First-principles data

compound	symmetry	theory	result
LaNi8P2	C2/m	r²SCAN	interband contribution to ε2 at 0.5 eV 82; interband contribution to ε2 at 0.75 eV 56; interband contribution to ε2 at 1 eV 44; interband contribution to ε2 at 1.25 eV 35; interband contribution to ε2 at 1.5 eV 28; interband contribution to ε2 at 2 eV 19
V2Ru3In	P4/mmm	r²SCAN	interband contribution to ε2 at 3 eV 31; interband contribution to ε2 at 5 eV 10
Cu2Au8Ga	C2/m	r²SCAN	interband contribution to ε2 at 0.5 eV 101; interband contribution to ε2 at 0.75 eV 55; interband contribution to ε2 at 1 eV 24; interband contribution to ε2 at 1.25 eV 15; interband contribution to ε2 at 1.5 eV 11; interband contribution to ε2 at 2 eV 7.8
dhcp Al	-	r²SCAN	interband contribution to ε2 at 0.5 eV 99; interband contribution to ε2 at 0.75 eV 175; interband contribution to ε2 at 1 eV 90; interband contribution to ε2 at 1.25 eV 69; interband contribution to ε2 at 1.5 eV 50; interband contribution to ε2 at 2 eV 19
ScTi3Rh12	P4/mmm	r²SCAN	interband contribution to ε2 at 3 eV 27; interband contribution to ε2 at 5 eV 7.5
Ni2Zn2Al	Imma	r²SCAN	interband contribution to ε2 at 0.5 eV 60; interband contribution to ε2 at 0.75 eV 27; interband contribution to ε2 at 1 eV 37; interband contribution to ε2 at 1.25 eV 24; interband contribution to ε2 at 1.5 eV 19; interband contribution to ε2 at 2 eV 11
Zr2CoAu	P4/mmm	r²SCAN	interband contribution to ε2 at 0.5 eV 107; interband contribution to ε2 at 0.75 eV 58; interband contribution to ε2 at 1 eV 37; interband contribution to ε2 at 1.25 eV 20; interband contribution to ε2 at 1.5 eV 16; interband contribution to ε2 at 2 eV 14
YAuZn	Pnma	r²SCAN	interband contribution to ε2 at 0.5 eV 83; interband contribution to ε2 at 0.75 eV 57; interband contribution to ε2 at 1 eV 42; interband contribution to ε2 at 1.25 eV 26; interband contribution to ε2 at 1.5 eV 19; interband contribution to ε2 at 2 eV 12
Sr2BiTe	Cmcm	r²SCAN+rVV10	interband contribution to ε2 at 3 eV 7.6; interband contribution to ε2 at 5 eV 6.9
HfTaNiP	P2_1/m	r²SCAN	interband contribution to ε2 at 0.5 eV 40; interband contribution to ε2 at 0.75 eV 32; interband contribution to ε2 at 1 eV 27; interband contribution to ε2 at 1.25 eV 21; interband contribution to ε2 at 1.5 eV 18; interband contribution to ε2 at 2 eV 17
HfZrMoRh	P4mm	r²SCAN	interband contribution to ε2 at 0.5 eV 86; interband contribution to ε2 at 0.75 eV 60; interband contribution to ε2 at 1 eV 48; interband contribution to ε2 at 1.25 eV 34; interband contribution to ε2 at 1.5 eV 29; interband contribution to ε2 at 2 eV 21
BaGaAl	P4/nmm	r²SCAN	interband contribution to ε2 at 0.5 eV 15; interband contribution to ε2 at 0.75 eV 14; interband contribution to ε2 at 1 eV 19; interband contribution to ε2 at 1.25 eV 22; interband contribution to ε2 at 1.5 eV 25; interband contribution to ε2 at 2 eV 26